{"compound": "MgReF6 (magnesium rhenium fluoride)", "space_group": "R-3", "method": "r2SCAN shifted to the HSE06 gap", "refractive index at long wavelengths": 1.51, "electronic permittivity": 2.29, "refractive index at 589 nm": 1.52, "birefringence at long wavelengths": 0.003, "birefringence at 589 nm": 0.003, "Abbe number": 71}